Simulation summary

L12 VRh3, uniaxially strained by -2.4% along [001]; PBEsol (remark: without LO-TO splitting); highest optical phonon frequency at Γ: 245 cm^-1
trigonal CaNi2F6 [P-31m, no. 162]; r2SCAN+U; energy above hull (E_hull): 15 meV per atom; crystal density: 3.95 g/cm3
tetragonal Fe2Ni9Rh [P4/mmm, no. 123]; r2SCAN; average QTAIM atomic volume of Fe: 10.2 Å³; average QTAIM atomic volume of Ni: 10.9 Å³; average QTAIM atomic volume of Rh: 14.4 Å³
tetragonal Zr2Co2Ir2ZnAl [P-4m2, no. 115]; r2SCAN; calculated fundamental gap including spin–orbit effects: 0.00 eV
orthorhombic CaLu2S4 [Pnma, no. 62]; r2SCAN; closest Lu–S contact distance: 2.65 Å; closest Ca–S contact distance: 2.86 Å
monoclinic MgCd2O3 [Cc, no. 9]; r2SCAN; stiffness coefficient c46: -15.0 GPa
Pm-3m Cu3Au(111) on R3m InSe(0001); r2SCAN+rVV10 (remark: this method failed a lab check: work of separation); ideal work of separation (W_sep): 0.66 J/m²
monoclinic copper disulfide [C2/m, no. 12]; r2SCAN; stiffness coefficient c11: 92.8 GPa; stiffness coefficient c12: 57.5 GPa; stiffness coefficient c13: 71.7 GPa; stiffness coefficient c22: 120 GPa; stiffness coefficient c23: 53.1 GPa; stiffness coefficient c33: 170 GPa
ZrS2 [R-3m], holes; r2SCAN + spin-orbit coupling (remark: The undoped crystal's own electrons and holes change the coefficient by 10 μV/K or more up to 10¹⁸ per cm³ at 900 K, and the second set's often at heavier doping and lower temperature too. Those values hang on the gap, and on giving electrons and holes the same relaxation time. r2SCAN usually makes a gap too narrow. HSE06 gives these bands a gap of 1.62 eV); S at carrier concentration 1e+18 cm⁻³ and T = 300 K: 593 μV/K; S at carrier concentration 1e+19 cm⁻³ and T = 300 K: 395 μV/K; S at carrier concentration 1e+20 cm⁻³ and T = 300 K: 196 μV/K; S at carrier concentration 1e+21 cm⁻³ and T = 300 K: 51 μV/K
trigonal Li2Ba3PaO6 [P-3m1, no. 164]; r2SCAN; abs(C_Q) for O: 1.73 MHz; max. NQR freq. (O): 0.517 MHz
rhombohedral Ba2SrTeO6 [R-3, no. 148], N substitutional on O (NO), at the chemical potential limit most favorable to the defect; r2SCAN with HSE06 band edges (remark: further charges may be stable); formation energy ΔE_f with the Fermi level at the center of the bandgap: 3.48 eV
monoclinic potassium hexabromoosmate(IV) [C2/m, no. 12]; HSE06; calculated band gap: 1.25 eV